Computed values

* cerium beryllium chromium sulfide (Ce3BeCrS7) [P63]: DFT (r2SCAN) V_zz(Be) 0.06 ×10²¹ V/m², η of the EFG at Be 0.00, Be NQCC (absolute value) 0.077 MHz, maximum beryllium nuclear quadrupole resonance (NQR) frequency 0.039 MHz, V_zz(Cr) -0.82 ×10²¹ V/m², η of the EFG at Cr 0.00
* BaAgCr2O8 [P-1]: DFT (r2SCAN) V_zz(Ag) -11.9 ×10²¹ V/m², η of the EFG at Ag 0.16
* ytterbium iron carbide (Yb2FeC4) [Ibam]: DFT (r2SCAN) V_zz(Fe) 7.50 ×10²¹ V/m², η of the EFG at Fe 0.40
* Cs8H5F3 [R-3m]: r2SCAN+rVV10 V_zz(F) 0.051 ×10²¹ V/m², η of the EFG at F 0.22
* In3O2F5 [Pnma]: DFT (r2SCAN) V_zz(O) -2.32 ×10²¹ V/m², η of the EFG at O 0.85, O NQCC (absolute value) 1.43 MHz, maximum oxygen nuclear quadrupole resonance (NQR) frequency 0.389 MHz
* intermetallic Ca2RhAl3 [P63/mmc]: DFT (r2SCAN) V_zz(Ca) 2.00 ×10²¹ V/m², η of the EFG at Ca 0.00, Ca NQCC (absolute value) 1.97 MHz, maximum calcium nuclear quadrupole resonance (NQR) frequency 0.422 MHz, V_zz(Rh) -3.10 ×10²¹ V/m², η of the EFG at Rh 0.00
* mercury tungsten bromide (Hg2WBr8) [P-1]: r2SCAN+rVV10 V_zz(W) 22.9 ×10²¹ V/m²
* Li2Ag2Al [C2/m]: DFT (r2SCAN) V_zz(Li) -0.02 ×10²¹ V/m², V_zz(Ag) -1.06 ×10²¹ V/m², η of the EFG at Ag 0.00, V_zz(Al) 0.90 ×10²¹ V/m², η of the EFG at Al 0.03, Al NQCC (absolute value) 3.19 MHz